Simulation summary

Compound	Symmetry	Functional	Remark	Result
Fe3MnPtNi	No. 99	DFT (PBEsol)	doubtful; another spin order may be lower	total spin moment per formula unit 6.07 μB
KBO2	No. 167	r2SCAN meta-GGA	-	total spin moment 0.00 μB/formula unit
Ta3AlC2	No. 194	DFT (PBEsol)	-	net moment 0.00 μB/formula unit
BaPbMnTcO6	No. 216	SCAN	-	magnetic moment 0.00 μB/formula unit